Formula, Space group, Functional, Result
Ba2RhTeO6, #166, DFT (r2SCAN), energy above the hull (EAH) 87 meV/atom; atomization energy per atom 4.80 eV atom⁻¹; density 6.73 g/cm3; SOC-corrected formation energy -1.916 eV atom⁻¹
CuGeSbO5, #15, DFT (r2SCAN), energy above the hull (EAH) 86 meV/atom; atomization energy per atom 4.42 eV atom⁻¹; density 5.90 g/cm3; SOC-corrected formation energy -1.353 eV atom⁻¹
Na3PbIn3I8, R-3m, r2SCAN+rVV10, energy above the hull (EAH) 39 meV/atom; atomization energy per atom 2.64 eV atom⁻¹; density 4.64 g/cm3; SOC-corrected formation energy -0.875 eV atom⁻¹
Na3AgS2, #72, DFT (r2SCAN), energy above the hull (EAH) 0.0 meV/atom; atomization energy per atom 3.03 eV atom⁻¹; density 2.89 g/cm3
C14H17NO3, Cc, r2SCAN+rVV10, energy above the hull (EAH) 156 meV/atom; atomization energy per atom 4.83 eV atom⁻¹; density 1.33 g/cm3
CsSr2Cl5, #71, r2SCAN+rVV10, energy above the hull (EAH) 28 meV/atom; atomization energy per atom 4.18 eV atom⁻¹; density 3.29 g/cm3
RbNaCdSe2, #156, r2SCAN+rVV10, energy above the hull (EAH) 36 meV/atom; atomization energy per atom 2.85 eV atom⁻¹; density 4.29 g/cm3
rubidium fluorosulfite, #11, DFT (r2SCAN), energy above the hull (EAH) 53 meV/atom; atomization energy per atom 3.97 eV atom⁻¹; density 2.92 g/cm3